Task: estimate the r2SCAN result for CdRhLa (P6̄2m, hexagonal).
Answer: root-mean-square Fermi speed ⟨v_F²⟩^(1/2) 4.41 10⁵ m/s and intermediate-to-minimum plasma frequency ratio 1.0

Q: What does r2SCAN give for Re₂Sc₂C₃ (C2/m, monoclinic)?
A: The root-mean-square Fermi speed ⟨v_F²⟩^(1/2) is 4.94 10⁵ m/s.

Task: estimate the r2SCAN result for HgPd₅Se (P4/mmm, tetragonal).
Answer: root-mean-square Fermi speed ⟨v_F²⟩^(1/2) 4.06 10⁵ m/s and intermediate-to-minimum plasma frequency ratio 1.0

Q: What does r2SCAN give for ordered Ta₀.₅Nb₀.₅B₂ (P6/mmm, hexagonal)?
A: The root-mean-square Fermi speed ⟨v_F²⟩^(1/2) is 9.24 10⁵ m/s.

Q: What does r2SCAN give for Zr3In (Pm-3m)?
A: The root-mean-square Fermi speed ⟨v_F²⟩^(1/2) is 4.28 10⁵ m/s.

Q: What does r2SCAN give for LaCuPO (P4/nmm)?
A: The root-mean-square Fermi speed ⟨v_F²⟩^(1/2) is 4.60 10⁵ m/s and the intermediate-to-minimum plasma frequency ratio is 6.4.

Q: What does r2SCAN give for Pt₂TmSi₂ (I4/mmm, tetragonal)?
A: The root-mean-square Fermi speed ⟨v_F²⟩^(1/2) is 5.83 10⁵ m/s.